{"compound": "intermetallic PuPt5", "space_group": "F-43m", "method": "r²SCAN", "unscreened intraband plasma energy [eV]": 3.13, "lowest bare plasma energy over all polarisations [eV]": 2.79, "−Re(ε)/Im(ε) at a wavelength of 633 nm": 0.25, "solar absorptance of an opaque sample [%]": 34, "T_lum (film thickness 10 nm) [%]": 17, "interband ε_2 averaged over 800–2500 nm": 59}